Computed values

Co<sub>2</sub>PdPt (space group P4/nmm) by r2SCAN meta-GGA => unit cell volume 105.4 Å³, number of atoms in the cell 8
indium nitride by r²SCAN+rVV10 => unit cell volume (Z = 2) 62.09 Å³
Y3Lu2AlO9 (space group P31m) by GGA-PBE => unit cell volume (Z = 1) 198.2 Å³
rock-salt SnSe (space group Fm-3m) by optB88-vdW => unit cell volume 230.7 Å³, number of atoms in the cell 8
orthorhombic ruthenium sesquisilicide by SCAN => unit cell volume 541.6 Å³, number of atoms in the cell 40
Li<sub>3</sub>UO<sub>4</sub> (space group I4/mmm) by HSE06 hybrid DFT => unit cell volume (Z = 2) 166.6 Å³
ordered Mg<sub>0.8</sub>Zn<sub>0.2</sub>S (space group I-4m2) by r2SCAN meta-GGA => unit cell volume 440.7 Å³, number of atoms in the cell 20, volume per atom 22.04 Å³
h-scandium nitride by PET-OMAD-S (machine-learned potential) => unit cell volume 52.55 Å³, number of atoms in the cell 4, volume per atom 13.14 Å³
orthorhombic copper germanate by RPBE (remark: it relaxed far from the starting structure) => unit cell volume (10 atoms) 182.0 Å³
Ba<sub>3</sub>Ta<sub>2</sub>Se<sub>9</sub> (space group P2<sub>1</sub>/c) by revPBE+D3 => unit cell volume 1532 Å³, number of formula units Z 4, volume per atom 27.35 Å³
ZnBeSe<sub>2</sub> (space group I-42d) by SG4 => unit cell volume (Z = 4) 309.6 Å³
PtGe4 (space group P3121) by SevenNet-0 (machine-learned potential) => unit cell volume 278.7 Å³, number of atoms in the cell 15
CoCu<sub>2</sub> (space group C2/m) by PET-OMat-S (machine-learned potential) => unit cell volume 137.9 Å³, number of formula units Z 4
Ca4S3 (space group Pm-3m) by rev-vdW-DF2 => unit cell volume 179.4 Å³, number of formula units Z 1
SrAu2F8 (space group Pnnm) by r2SCAN meta-GGA => unit cell volume 368.1 Å³, number of atoms in the cell 22
ordered Hf<sub>0.25</sub>Ti<sub>0.75</sub>Se<sub>2</sub> (space group C2/m) by GGA-PBEsol => unit cell volume 517.9 Å³, number of atoms in the cell 24
Ti<sub>2</sub>TaMo<sub>3</sub> (space group Cmm2) by EAM (force field) => unit cell volume 199.0 Å³, number of formula units Z 2, volume per atom 16.59 Å³
La<sub>2</sub>YF<sub>3</sub>At<sub>6</sub> (space group Cm) by r²SCAN+D3(BJ) => unit cell volume (Z = 2) 766.0 Å³
AgCl (space group P63mc) by r2SCAN meta-GGA => unit cell volume (4 atoms) 106.9 Å³, volume per atom 26.73 Å³
VTiC2 (space group P4/mmm) by GGA-PBEsol => unit cell volume 37.38 Å³, number of formula units Z 1, volume per atom 9.345 Å³
HfNbO4 (space group No. 109) by r2SCAN meta-GGA => unit cell volume (24 atoms) 295.4 Å³, volume per atom 12.31 Å³
A-site-ordered perovskite strontium copper titanate by r²SCAN+U => unit cell volume (Z = 2) 411.2 Å³
Sn<sub>2</sub>Si<sub>3</sub>C<sub>4</sub>Ge (space group Cm) by r²SCAN+rVV10 => unit cell volume 288.3 Å³, number of formula units Z 2
ZrTi<sub>2</sub>N (space group Imma) by r2SCAN meta-GGA => unit cell volume 242.6 Å³, number of formula units Z 4